DFT results

HSE run on cesium metaphosphate (CsPO3) in Pnma finished: calculated Eg (direct) = 6.89 eV
HSE run on BaPb2Cl3F3 in P-62m finished: calculated Eg (direct) = 4.25 eV, D_calc = 6.30 g/cm3, E_hull (compound itself excluded from the hull) = 74 meV/atom
HSE run on ordered Cs0.5Rb0.5AuCl3 in I-4m2 finished: calculated Eg (direct) = 0.89 eV
HSE run on DyBS3 in R-3 (remark: 4f levels left out) finished: calculated Eg (direct) = 2.78 eV
r²SCAN run on CsNb2HO5 in C2, no spin finished: calculated Eg (direct) = 2.71 eV
GGA-PBE run on selenium disulfide (SeS2) in C2, no spin finished: calculated Eg (direct) = 2.12 eV
HSE run on Cs2SrMgH6 in Fm-3m finished: calculated Eg (direct) = 4.40 eV
r2SCAN+D4 run on sulfur dichloride (SCl2) in P21 finished: calculated Eg (direct) = 1.83 eV